Q: What does r2SCAN with HSE06's shift give for amorphous In$_{29.5}$Zn$_{7.5}$Ga$_{4.6}$O$_{58.5}$ (remark: a learned potential made the glass)?
A: The real part of the refractive index at 633 nm is 2.138.

Task: estimate the r2SCAN with HSE06's shift result for amorphous SiN$_{0.786}$ (density 2.608 g/cm³) (remark: a learned potential made the glass; this method failed a lab check: refractive index).
Answer: real part of the refractive index at 633 nm 2.747

Task: estimate the r2SCAN with HSE06's shift result for amorphous In$_{28.3}$Zn$_{14.6}$O$_{57.1}$ (remark: a learned potential made the glass).
Answer: real part of the refractive index at 633 nm 2.151

Task: estimate the r2SCAN with HSE06's shift result for amorphous Sn53Ga26In21 oxide (remark: a learned potential made the glass).
Answer: real part of the refractive index at 633 nm 2.058